First-principles data

cubic TaMgBa₂O₆ (space group Fm3̄m, cubic) / r2SCAN (remark: metallic, and in good metals electrons carry most of the heat) / Pugh's ductility index (B/G): 1.89 / longitudinal speed of sound: 5.60 km s⁻¹ / vt: 3.12 km s⁻¹ / Debye-averaged speed of sound: 3.47 km s⁻¹ / ΘD: 431 K / glass limit of κ_lat: 1.1 W/m·K
NiCo3Te8 (space group R-3m) / r2SCAN+rVV10 (remark: metallic, and in good metals electrons carry most of the heat) / Pugh's ductility index (B/G): 3.13 / longitudinal speed of sound: 2.95 km s⁻¹ / vt: 1.40 km s⁻¹ / Debye-averaged speed of sound: 1.57 km s⁻¹ / ΘD: 163 K / glass limit of κ_lat: 0.39 W/m·K
triclinic PdSe₂S₂ (space group P1̄, triclinic) / r2SCAN (remark: metallic, and in good metals electrons carry most of the heat) / Pugh's ductility index (B/G): 1.95 / longitudinal speed of sound: 3.66 km s⁻¹ / vt: 2.02 km s⁻¹ / Debye-averaged speed of sound: 2.25 km s⁻¹ / ΘD: 243 K / glass limit of κ_lat: 0.56 W/m·K
monoclinic CuCoZr₄P₂ (space group Pm, monoclinic) / r2SCAN (remark: metallic, and in good metals electrons carry most of the heat) / Pugh's ductility index (B/G): 1.66 / longitudinal speed of sound: 6.36 km s⁻¹ / vt: 3.68 km s⁻¹ / Debye-averaged speed of sound: 4.08 km s⁻¹ / ΘD: 474 K / glass limit of κ_lat: 1.2 W/m·K